DFT results

formula & space group & functional & remark & result \\
\hline
wurtzite copper(I) iodide & - & DFT-r2SCAN & - & unit cell volume 109.3 Å³; number of formula units Z 2; volume per atom 27.32 Å³ \\
B2 CoAl & Pm-3m & SevenNet-l3i5 (machine-learned potential) & - & unit cell volume 23.26 Å³; number of atoms in the cell 2; volume per atom 11.63 Å³ \\
GdInN2 & R-3m, no. 166 & DFT-PBE & - & unit cell volume (hexagonal axes) 170.8 Å³; number of atoms in the cell 12 \\
BiLi2PbSb & P4mm, no. 99 & DFT-PBEsol & - & unit cell volume 138.9 Å³; number of formula units Z 1; volume per atom 27.77 Å³ \\
As2In3Sb & P3m1, no. 156 & DFT-PBEsol & - & unit cell volume 182.1 Å³; number of formula units Z 1; volume per atom 30.34 Å³ \\
C3H3N7O3 & P-1, no. 2 & HSE06+D3 & - & unit cell volume 352.5 Å³; number of atoms in the cell 32; volume per atom 11.02 Å³ \\
CoSiTm & Pnma, no. 62 & DFT-r2SCAN & - & unit cell volume 192.2 Å³; number of atoms in the cell 12 \\
Al2NiSrZn & I4mm, no. 107 & rVV10+U & - & unit cell volume 197.5 Å³; number of formula units Z 2 \\
Ba6Lu2O18Ta3Tl & P-3, no. 147 & DFT-r2SCAN & - & unit cell volume 445.5 Å³; number of formula units Z 1 \\
Cl2HP & P-1, no. 2 & r2SCAN+D4 & - & unit cell volume (8 atoms) 176.6 Å³ \\
C4Ho3Mn11 & Cmmm, no. 65 & DFT-PBE & - & unit cell volume (36 atoms) 440.3 Å³ \\
AgMgScTe3 & Cm, no. 8 & DFT-PBEsol & - & unit cell volume 395.8 Å³; number of formula units Z 2; volume per atom 32.98 Å³ \\
GeSi7Ti8 & P2/m, no. 10 & PET-OMAD-S (machine-learned potential) & doubtful & unit cell volume 228.4 Å³; number of formula units Z 1 \\
AsCa3Hg3P2 & P-6, no. 174 & DFT-PBEsol & - & unit cell volume 201.9 Å³; number of formula units Z 1; volume per atom 22.43 Å³ \\
FeMnN3Si & Cc, no. 9 & DFT-r2SCAN & - & unit cell volume 256.8 Å³; number of atoms in the cell 24 \\
Fe3Ga2Si4 & Cmcm, no. 63 & SevenNet-0 (machine-learned potential) & - & unit cell volume (Z = 4) 449.7 Å³ \\